DFT results

compound & space group & method & remark & result \\
\hline
orthorhombic Sr$_{2}$MgSb$_{2}$ & Cmc2$_{1}$ & HSEsol & - & unit-cell volume 662.6 Å³; number of formula units Z 4; volume per atom 33.13 Å³ \\
monoclinic FeNi$_{8}$Cu$_{2}$ & C2/m & DFT (PBEsol) & - & unit-cell volume (22 atoms) 233.4 Å³ \\
rhombohedral CaMo$_{6}$S$_{8}$ & R$\bar{3}$ & r2SCAN meta-GGA & - & unit-cell volume (hexagonal axes, 45 atoms) 841.5 Å³; volume per atom 18.70 Å³ \\
orthorhombic TiSn$_{3}$Sb$_{5}$ & Pmmm & r²SCAN+rVV10 & - & unit-cell volume (Z = 2) 488.3 Å³; volume per atom 27.13 Å³ \\
cubic P$_{2}$O$_{3}$ & Fd$\bar{3}$m & rev-vdW-DF2 & - & unit-cell volume 1328 Å³; number of formula units Z 16 \\
beta-Ga2Se3 & Cc & PET-MAD-S 1.6 (machine-learned potential) & - & unit-cell volume (20 atoms) 504.2 Å³ \\
Ru2Ni2Cu3Al7 & P4mm & PET-OMat-S (machine-learned potential) & - & unit-cell volume 182.1 Å³; number of formula units Z 1 \\
tetragonal SrPtAl & P4/nmm & r²SCAN+rVV10 & - & unit-cell volume 138.5 Å³; number of formula units Z 2 \\
spinel CoCr2O4 & Fd-3m & HSE06+D3 & D3 may have made this false & unit-cell volume 567.3 Å³; number of formula units Z 8 \\
Bi2Se3 & P21/m & PET-OMAD-S (machine-learned potential) & - & unit-cell volume 302.8 Å³; number of atoms in the cell 10 \\
monoclinic CoZn & P2$_{1}$/m & r2SCAN meta-GGA & - & unit-cell volume (4 atoms) 48.68 Å³ \\
PbCeV2O8 & I-4m2 & r²SCAN+U & - & unit-cell volume 350.2 Å³; number of formula units Z 2 \\
GaAlN2 & Pca21 & DFT (PBEsol) & - & unit-cell volume 174.6 Å³; number of atoms in the cell 16 \\
Bi8O8TeS3 & C2/m & DFT (PBEsol) & - & unit-cell volume 725.2 Å³; number of formula units Z 2; volume per atom 18.13 Å³ \\
trigonal VMoS$_{2}$Se$_{2}$ & P3m1 & PBE+D3(BJ) & - & unit-cell volume (Z = 1) 108.6 Å³ \\
hexagonal BaNb$_{2}$O$_{4}$ & P6$_{3}$/mmc & r2SCAN meta-GGA & - & unit-cell volume 402.6 Å³; number of formula units Z 4 \\
hexagonal La$_{2}$CoSb$_{3}$ & P6$_{3}$/mmc & r²SCAN+rVV10 & - & unit-cell volume (Z = 2) 331.6 Å³; volume per atom 27.63 Å³ \\
trigonal CsLuCd$_{2}$Te$_{4}$ & P3m1 & r2SCAN meta-GGA & - & unit-cell volume 296.6 Å³; number of formula units Z 1; volume per atom 37.07 Å³ \\
monoclinic MoPt$_{5}$ & C2/m & r2SCAN meta-GGA & - & unit-cell volume (12 atoms) 182.5 Å³; volume per atom 15.21 Å³ \\
1T-TiS$_{2}$ & - & r²SCAN+D4 & - & unit-cell volume 58.44 Å³; number of atoms in the cell 3 \\
cubic CuIn$_{2}$ & Fm$\bar{3}$m & r²SCAN+D3(BJ)-ATM+SOC & - & unit-cell volume (Z = 4) 245.6 Å³ \\
PrNbO4 & C2/c & r2SCAN meta-GGA & - & unit-cell volume (Z = 4) 329.3 Å³; volume per atom 13.72 Å³ \\
monoclinic SnPt$_{2}$S$_{2}$Se$_{4}$ & Cm & BEEF-vdW & doubtful: it relaxed to a cell whose proportions differ from the given one's by over 8% & unit-cell volume 455.0 Å³; number of atoms in the cell 18; volume per atom 25.28 Å³ \\
trigonal ordered In$_{0.5}$Al$_{0.5}$P$_{0.5}$As$_{0.5}$ & P3m1 & r2SCAN meta-GGA & - & unit-cell volume (4 atoms) 97.00 Å³ \\